Q: What does DFT-LDA give for triclinic AgCuCdSnSeS<sub>3</sub> (P1, triclinic)?
A: The cell volume (8 atoms) is 179.0 Å³.

Task: estimate the PET-OMAD-S (machine-learned potential) result for triclinic CuInSiTe<sub>3</sub>Se (P1, triclinic).
Answer: unit cell volume 195.2 Å³ and number of atoms in the cell 7

Task: estimate the MACE-MPA-0 (machine-learned potential) result for AgBiSb2Te4 (Cmmm).
Answer: cell volume V (Z = 2) 497.9 Å³

Q: What does HSE06 hybrid DFT give for tetragonal gallium orthophosphate (I-4, tetragonal)?
A: The unit-cell volume is 185.2 Å³ and the number of atoms in the cell is 12.

Q: What does r2SCAN meta-GGA give for orthorhombic Tc<sub>2</sub>Co<sub>3</sub>Ga (Cmmm, orthorhombic)?
A: The conventional cell volume is 151.9 Å³ and the number of formula units Z is 2.

Q: What does r2SCAN meta-GGA give for TaW3B4 (Cm)?
A: The cell volume (Z = 4) is 337.0 Å³.

Task: estimate the PW91 result for trigonal LiNiO<sub>6</sub>I (P312, trigonal).
Answer: unit cell volume 104.7 Å³, number of atoms in the cell 9 and volume per atom 11.64 Å³

Task: estimate the DFT (PBE) result for Fe2Ni3 (I4/mmm).
Answer: unit cell volume (Z = 2) 114.6 Å³ and volume per atom 11.46 Å³

Q: What does SCAN+rVV10 give for rhombohedral RbScSSe (R3m, rhombohedral)?
A: The volume of the unit cell (hexagonal axes, Z = 3) is 307.0 Å³ and the volume per atom is 25.58 Å³.

Q: What does r2SCAN meta-GGA give for Sr2Pd (Pnma)?
A: The conventional cell volume (12 atoms) is 392.5 Å³.

Q: What does r2SCAN+rVV10 give for rhombohedral sodium gadolinium sulfide (R-3m, rhombohedral)?
A: The cell volume (hexagonal axes, Z = 3) is 273.6 Å³.

Q: What does PET-MAD-S 1.6 (machine-learned potential) give for orthorhombic La<sub>4</sub>RhLi<sub>3</sub> (Pmm2, orthorhombic) (remark: doubtful: it relaxed to a cell whose proportions differ from the given one's by over 8%)?
A: The volume of the conventional unit cell (Z = 1) is 218.6 Å³ and the volume per atom is 27.32 Å³.